* monoclinic wolframite-type copper(II) tungstate(100) slab, half a layer of Cu termination above O, from the bulk band edges: r2SCAN surface IP 6.5 eV
* Cd3O2S (Cc), (101) surface, ending in Cd over CdO2S, from the bulk band edges: HSE06 surface IP 6.5 eV
* cubic Y3Au3Sb4(211) slab (I-43d, no. 220), Au termination above Sb, from the bulk band edges: HSE06 surface IP 5.3 eV
* triclinic BiZn2VO6(001) slab (P-1, no. 2), O (out of VO2) termination above VO (out of VO2) and O, from the bulk band edges: r2SCAN surface IP 7.9 eV